Task: estimate the r2SCAN result for AgMn(PO4)2 (C2/m).
Answer: NN P–O separation 1.51 Å, NN Mn–O separation 1.84 Å and NN Ag–O separation 2.07 Å

Q: What does r2SCAN+rVV10 give for KAg2AsBr6 (R3, #146)?
A: The NN As–Br separation is 2.60 Å, the NN Ag–Br separation is 2.75 Å and the NN K–Br separation is 3.16 Å.

Q: What does r2SCAN give for Sr8Au2P (P-1, #2)?
A: The nearest-neighbour spacing d(Au–Au) is 2.98 Å, the NN Sr–P separation is 2.98 Å and the NN Sr–Au separation is 3.13 Å.

Q: What does r2SCAN give for Hf4Ru3Cu (Pmmm, #47)?
A: The NN Hf–Cu separation is 2.79 Å and the NN Hf–Ru separation is 2.79 Å.

Q: What does r2SCAN give for V2Ru5Ir (Cm, #8)?
A: The NN V–Ru separation is 2.59 Å and the NN V–Ir separation is 2.63 Å.

Q: What does r2SCAN give for TaCu2Zn3 (P4/mmm, #123)?
A: The NN Cu–Zn separation is 2.52 Å and the NN Ta–Zn separation is 2.80 Å.

Q: What does r2SCAN give for Y2ZrN3 (P-3m1, #164)?
A: The NN Zr–N separation is 2.32 Å and the NN Y–N separation is 2.40 Å.

Q: What does r2SCAN+rVV10 give for KTl2YBr6 (R3, #146)?
A: The NN Y–Br separation is 2.78 Å, the NN K–Br separation is 3.13 Å and the NN Tl–Br separation is 3.27 Å.